## monoclinic Ca$_{2}$Mg(CO$_{3}$)$_{3}$ in Cc
r2SCAN meta-GGA results
volume: 11.5 Å³ per atom

## cubic MgSiF$_{6}$ in Pn-3
G0W0@r²SCAN, before the exciton results
calculated band gap by G0W0, before the exciton: 13.63 eV

## orthorhombic GaVO$_{4}$ in Cmcm, self-trapped electron
r2SCAN meta-GGA results
trapping energy: 0.61 eV
level below conduction band: 1.51 eV
distortion energy: 0.90 eV
hopping barrier: 0.29 eV

## trigonal In$_{3}$NPAs in P3m1
SevenNet-0 (machine-learned potential) results
lowest optical phonon at the zone centre (negative if imaginary): 34.86 cm⁻¹

## trigonal Pu$_{2}$O$_{2}$S in P-3m1, uniaxially strained by +2.4% along [0001], zero transverse strain
MACE-MPA-0 (machine-learned potential) results
remark: without LO-TO splitting
top optical phonon: 343 cm⁻¹

## ScNbSnC in P-6m2
r2SCAN meta-GGA results
mean Bader charge (Sc): 1.57 e
mean Bader charge (Nb): 1.30 e
mean Bader charge (Sn): -0.86 e
mean Bader charge (C): -2.01 e

## trigonal Sc$_{2}$C in P-3m1
DFT-LDA results
density of states within about 0.2 eV of the Fermi level: 0.928 states/eV per atom
mean Fermi velocity: 2.105 10⁵ m/s

## cubic Ni$_{3}$AuIn$_{4}$ in Im-3m
MACE-MPA-0 (machine-learned potential) results
volume: 17.1 Å³ per atom

## monoclinic RbReO$_{3}$S in P2$_{1}$/c
HSE06 hybrid DFT results
electronic permittivity: 2.83
refractive index: 1.68
birefringence: 0.107
reflectance below the gap: 0.065
electronic polarisability: 11.8 Å³ per formula unit

## rhombohedral Pd$_{15}$P$_{2}$ in R-3
r2SCAN meta-GGA results
absorption of a small sphere in water (400 to 700 nm): 17 μm²/μm³
absorption of a small sphere in water (700 to 1350 nm): 4.1 μm²/μm³

## tetragonal CuAl$_{3}$P$_{2}$Se$_{2}$ in P-4m2
r2SCAN meta-GGA results
thermal pressure at 300 K (a): 1.3 MPa/K
thermal pressure at 300 K (b): 1.3 MPa/K
thermal pressure at 300 K (c): 1.5 MPa/K

## tetragonal Y$_{2}$IrSi$_{2}$ in P4/mbm
r2SCAN meta-GGA results
field gradient Vzz (Y): -1.40 ×10²¹ V/m²
field gradient Vzz (Si): 2.11 ×10²¹ V/m²
field gradient's asymmetry (Si): 0.99